At the r2SCAN+rVV10 level, KHo2CuSe4 (No. 63) shows a conduction-band effective mass of 0.60 m_e.
At the r2SCAN+rVV10 level, Ccce AuSn4(010) on Fm-3m CdO(100) shows a minimum interfacial distance of 2.22 angstrom and a dipole potential step across the interface of 0.727 eV.
At the r2SCAN meta-GGA level, Sc2Pd2Si (No. 15) shows a magnitude of e²qQ/h at the Pd site of 198 MHz, a highest-frequency Pd NQR line of 56.5 MHz, an EFG Vzz (Si) of 1.19 ×10²¹ V/m² and a η of the EFG at Si of 0.61.
According to r2SCAN meta-GGA, Zn5S2Se2Te (No. 119) has an E_f of -0.82 eV per atom.
At the r2SCAN meta-GGA level, TaO2 (Pbca) shows a CIELAB lightness L* of 67, an a* (CIELAB colour) of 1, a color parameter b* of 14 and a chroma in the CIE L*a*b* colour space of 14.
At the DFT (PBEsol) level, WRhNi6 (I4/mmm) shows an E_f of -0.05 eV per atom.
According to r2SCAN meta-GGA, Mg2Pt4ZnSi3 (No. 115) has an absorptive part of the interband relative permittivity at 3 eV of 7.5 and an absorptive part of the interband relative permittivity at 5 eV of 7.0.
According to r2SCAN+SOC, the (110) surface of HfZr3N4 (P4/mmm) (11.4 Å film) has a work function Φ of 2.12 eV.